Computed values

When non-crystalline silicon strontium oxide (Si0.65Sr0.35O1.65) is calculated with r2SCAN+rVV10 (remark: a learned potential made the glass), the mean Born effective charge (BEC) on oxygen atoms is -1.73 e, the mean Born effective charge (BEC) on silicon atoms is 3.08 e and the mean Born effective charge (BEC) on strontium atoms is 2.42 e.